Computed values

## zirconium tritelluride (P21/m)
r2SCAN+rVV10 results
formation enthalpy: -0.83 eV per atom

## SrMgSi2 (Pnma)
r²SCAN results
abs. cross section per particle volume (small sphere in water, 400–700 nm): 10 μm²/μm³
abs. cross section per particle volume (small sphere in water, 700–1350 nm): 5.4 μm²/μm³

## Cd3Hg2S2Te3 (Imm2)
r²SCAN results
remark: without LO-TO splitting
highest-frequency Γ mode without LO–TO splitting: 251 cm⁻¹

## RhIrGaAl (F-43m)
r²SCAN results
DOS(EF): 0.34 per eV per atom